First-principles data

We ran r²SCAN on MgAg₅ in Cmmm and found that its ε_1 at 633 nm is -18 and its imaginary part of the relative permittivity at 633 nm is 2.1.
When Ag₂Zn₄Ga in C2/m is calculated with r²SCAN, the ε_1 at 633 nm is -16 and the imaginary part of the relative permittivity at 633 nm is 29.
When Mg₄Ag₁₅In in P4/mmm is calculated with r²SCAN, the ε_1 at 633 nm is -15 and the imaginary part of the relative permittivity at 633 nm is 2.9.
We ran r²SCAN on BaPt₂Sb₂ in C2/m and found that its ε_1 at 633 nm is -2.3 and its imaginary part of the relative permittivity at 633 nm is 11.